BCo6Hf2 (P4/mmm, no. 123) by r2SCAN+SOC => spin contribution to the magnetization 0.33 T
Al4MnNi5 (P4/mmm, no. 123) by r2SCAN+SOC => spin contribution to the magnetization 0.47 T